{"compound": "InF3", "space_group": "R-3c", "method": "DFT (PBEsol)", "remark": "doubtful", "average linear CTE at 300 K [10⁻⁶/K]": 32.62, "in-plane (⊥ c) coefficient of linear thermal expansion at 300 K [10⁻⁶/K]": 55.76, "c-axis coefficient of thermal expansion (CTE) at 300 K [10⁻⁶/K]": -13.67}
{"compound": "CuYSrTe2Se", "space_group": "Cmcm", "system": "absolute temperature 300 K", "method": "r2SCAN+rVV10", "phononic part of the thermal conductivity for heat flow along the crystallographic a axis [W/(m·K)]": 2.5, "κL along b [W/(m·K)]": 1.4, "phonon thermal conductivity parallel to c [W/(m·K)]": 1.8}
{"compound": "CoSbSe", "space_group": "P213", "method": "hybrid DFT (HSE06)", "calculated Eg (direct) [eV]": 1.35, "calculated SOC-corrected band gap [eV]": 1.17, "calculated minimum direct band gap with spin-orbit coupling [eV]": 1.33}
{"compound": "AgTiZr", "space_group": "I4mm", "method": "PET-OMat-S (machine-learned potential)", "bulk elastic modulus [GPa]": 100}
{"compound": "Ga5As3S3", "space_group": "Pmm2", "system": "interstitial H, under the most favorable growth conditions for the defect", "method": "r2SCAN with HSE06 band edges", "formation energy with the Fermi level at midgap [eV]": 0.85}
{"compound": "InLi4La", "space_group": "Cmmm", "method": "hybrid DFT (HSE06)", "calculated band gap [eV]": 0.00}
{"compound": "CsGeTaS5", "space_group": "P-1", "method": "r2SCAN+rVV10 shifted to the HSE06 gap", "RI at 589 nm (vibration direction 40° from b)": 2.62, "RI at 589 nm (vibration direction 52° from b)": 2.84, "n(589 nm) at 14° from the a axis": 3.67}
{"compound": "Cd2Ge2AsP3", "space_group": "C2", "method": "DFT (r2SCAN)", "cell volume per atom [A^3/atom]": 23.1}
{"compound": "Mn3BaO6", "space_group": "C2/m", "method": "r2SCAN+U", "bulk elastic modulus [GPa]": 134}
{"compound": "GaNi9Zr2", "space_group": "P4/mmm", "method": "DFT (r2SCAN)", "interband part of Im ε(ω) at a photon energy of 3 eV": 20, "interband part of Im ε(ω) at a photon energy of 5 eV": 7.2}
{"compound": "Sn3In5Au2", "space_group": "P1", "method": "DFT (PBEsol)", "remark": "doubtful", "near-Fermi-level density of states (DOS, window half-width ≈ 0.4 eV) [states/eV per atom]": 0.402, "E_mix (ref. AuSn4 and AuIn4, both Ccce) [meV per atom]": -10.81}
{"compound": "RhCs2Br5", "space_group": "P4/mmm", "method": "SevenNet-0 (machine-learned potential)", "formation energy per atom [eV per atom]": -1.26}
{"compound": "TeOF2", "space_group": "P21", "method": "DD-r2SCANH with spin-orbit coupling", "calculated band gap [eV]": 7.09}
{"compound": "ZnPtCaSr", "space_group": "F-43m", "method": "hybrid DFT (HSE06)", "remark": "without LO-TO splitting", "ω_max(Γ) [cm-1]": 175}
{"compound": "a-Fe–Ta–B (68 at.% Fe, 6 at.% Ta and 26 at.% B)", "method": "DFT (r2SCAN)", "remark": "a learned potential made the glass; this method failed its lab check", "lattice thermal conductivity κL at 300 K [W/(m·K)]": 0.76}
{"compound": "bismuth scandate", "space_group": "R3c", "method": "DFT (r2SCAN)", "ion-clamped dielectric constant": 5.43, "lattice contribution to the static dielectric constant": 29.7, "index of refraction": 2.33, "refractive index anisotropy (Δn)": 0.070, "normal-incidence reflectance below the band gap": 0.160, "αel [Å³ per formula unit]": 9.82}